crystal	space group	functional	remark	density of states within about 0.2 eV of the Fermi level [states/eV per atom]	Drude plasma energy (mean over directions) [eV]	Drude plasma energy (in the basal plane) [eV]	Drude plasma energy (along c) [eV]	resistivity times mean free path, ρλ (mean over directions) [10⁻¹⁶ Ω m²]	resistivity times mean free path, ρλ (in the basal plane) [10⁻¹⁶ Ω m²]
TiH2	P42/mnm	PBEsol	doubtful: it relaxed to a cell whose proportions differ from the given one's by over 8%	0.310	2.489	2.624	2.196	24.37	22.66